At the r2SCAN with HSE06 band edges level, V$_{\mathrm{Cd}}$ in Ag1 Al1 Cd2 O4 (I$\bar{4}$2m, no. 121) (Δμ from equilibrium with the host's decomposition products) (remark: further charges may be stable) shows a charge-state -1 formation energy (E$_F$ at the VB maximum) of 3.97 eV and a charge-state -2 formation energy (E$_F$ at the VB maximum) of 5.18 eV.
At the r2SCAN with HSE06 band edges level, Y$_{\mathrm{i}}$ in high-temperature yttrium(III) borohydride (Δμ from equilibrium with the host's decomposition products) (remark: further charges may be stable) shows a charge-state +3 formation energy (E$_F$ at the VB maximum) of -6.82 eV, a charge-state +2 formation energy (E$_F$ at the VB maximum) of -4.26 eV and a charge-state 0 formation energy (E$_F$ at the VB maximum) of 4.48 eV.
At the r2SCAN+rVV10 with HSE06 band edges level, V$_{\mathrm{Na}}$ in sodium dipotassium citrate (P$\bar{1}$, no. 2) (Δμ from equilibrium with the host's decomposition products) shows a charge-state -1 formation energy (E$_F$ at the VB maximum) of 4.31 eV.
According to r2SCAN with HSE06 band edges, S$_{\mathrm{B}}$ in Ag1 B1 S2 (R3c, no. 161) (in the growth limit that most favours this defect) has a charge-state +1 formation energy (E$_F$ at the VB maximum) of 1.12 eV, a charge-state 0 formation energy (E$_F$ at the VB maximum) of 2.06 eV and a charge-state -1 formation energy (E$_F$ at the VB maximum) of 3.33 eV.
According to r2SCAN+rVV10 with HSE06 band edges, V$_{\mathrm{P}}$ in ordered InAs$_{0.875}$P$_{0.125}$ (F$\bar{4}$3m, no. 216) (in the growth limit that most favours this defect) (remark: further charges may be stable) has a charge-state +1 formation energy (E$_F$ at the VB maximum) of 1.48 eV and a charge-state 0 formation energy (E$_F$ at the VB maximum) of 2.00 eV.
According to r2SCAN with HSE06 band edges, Mg on Ga's site in K2LiGaF6 (Fm-3m) (in the growth that favours it most) (remark: further charges may be stable) has a charge-state -1 formation energy (E$_F$ at the VB maximum) of 3.00 eV.
According to r2SCAN with HSE06 band edges, Ca$_{\mathrm{i}}$ in Ca2 O8 Pt3 (R$\bar{3}$m, no. 166) (Δμ from equilibrium with the host's decomposition products) (remark: further charges may be stable) has a charge-state +2 formation energy (E$_F$ at the VB maximum) of 1.28 eV, a charge-state +1 formation energy (E$_F$ at the VB maximum) of 3.23 eV and a charge-state 0 formation energy (E$_F$ at the VB maximum) of 4.33 eV.
According to r2SCAN+rVV10 with HSE06 band edges, Cu$_{\mathrm{Zn}}$ in zinc dibromide (I4$_1$/acd, no. 142) (in the growth limit that most favours this defect) has a charge-state +1 formation energy (E$_F$ at the VB maximum) of 1.01 eV, a charge-state 0 formation energy (E$_F$ at the VB maximum) of 1.36 eV and a charge-state -1 formation energy (E$_F$ at the VB maximum) of 3.43 eV.
According to r2SCAN+rVV10 with HSE06 band edges, Li$_{\mathrm{Cd}}$ in ordered Mg$_{0.5}$Hg$_{0.25}$Cd$_{0.25}$Se (I$\bar{4}$2m, no. 121) (in the growth limit that most favours this defect) has a charge-state +1 formation energy (E$_F$ at the VB maximum) of 0.69 eV, a charge-state 0 formation energy (E$_F$ at the VB maximum) of 1.00 eV and a charge-state -1 formation energy (E$_F$ at the VB maximum) of 1.40 eV.
According to r2SCAN+rVV10 with HSE06 band edges, N on Te's site in TlAgTe (Pnma) (in the growth that favours it most) (remark: further charges may be stable) has a charge-state +1 formation energy (E$_F$ at the VB maximum) of 4.51 eV and a charge-state -1 formation energy (E$_F$ at the VB maximum) of 4.72 eV.
According to r2SCAN with HSE06 band edges, C on O's site in Zn2GaO2N (Cmc21) (in equilibrium with the phases into which the crystal would decompose) (remark: further charges may be stable) has a charge-state +2 formation energy (E$_F$ at the VB maximum) of 1.72 eV, a charge-state +1 formation energy (E$_F$ at the VB maximum) of 3.07 eV, a charge-state 0 formation energy (E$_F$ at the VB maximum) of 4.26 eV and a charge-state -1 formation energy (E$_F$ at the VB maximum) of 6.24 eV.
According to r2SCAN with HSE06 band edges, V$_{\mathrm{Hf}}$ in Hf1 Li1 Rb1 S3 (Cmcm, no. 63) (in the growth limit that most favours this defect) (remark: further charges may be stable) has a charge-state -2 formation energy (E$_F$ at the VB maximum) of 5.25 eV and a charge-state -4 formation energy (E$_F$ at the VB maximum) of 7.91 eV.
At the r2SCAN+rVV10 with HSE06 band edges level, V$_{\mathrm{Zr}}$ in β-zirconium nitride bromide (in the growth limit that most favours this defect) shows a charge-state -4 formation energy (E$_F$ at the VB maximum) of 12.02 eV.
At the r2SCAN+rVV10 with HSE06 band edges level, Fe$_{\mathrm{Al}}$ in Al2 Se4 Sr1 (Cccm, no. 66) (in the growth limit that most favours this defect) shows a charge-state +2 formation energy (E$_F$ at the VB maximum) of 0.39 eV, a charge-state +1 formation energy (E$_F$ at the VB maximum) of 0.06 eV, a charge-state 0 formation energy (E$_F$ at the VB maximum) of 0.33 eV, a charge-state -1 formation energy (E$_F$ at the VB maximum) of 2.38 eV, a charge-state -2 formation energy (E$_F$ at the VB maximum) of 6.03 eV and a charge-state -3 formation energy (E$_F$ at the VB maximum) of 11.04 eV.
At the r2SCAN with HSE06 band edges level, Zr on Pr's site in Pr2O2Te (I4/mmm) (in the growth that favours it most) (remark: further charges may be stable) shows a charge-state +1 formation energy (E$_F$ at the VB maximum) of -1.05 eV and a charge-state 0 formation energy (E$_F$ at the VB maximum) of 0.56 eV.
At the r2SCAN+rVV10 with HSE06 band edges level, S$_{\mathrm{i}}$ in ordered BaSe$_{0.8}$S$_{0.2}$ (Immm, no. 71) (in the growth limit that most favours this defect) (remark: further charges may be stable) shows a charge-state +2 formation energy (E$_F$ at the VB maximum) of 0.71 eV, a charge-state +1 formation energy (E$_F$ at the VB maximum) of 0.97 eV, a charge-state 0 formation energy (E$_F$ at the VB maximum) of 1.09 eV and a charge-state -2 formation energy (E$_F$ at the VB maximum) of 5.97 eV.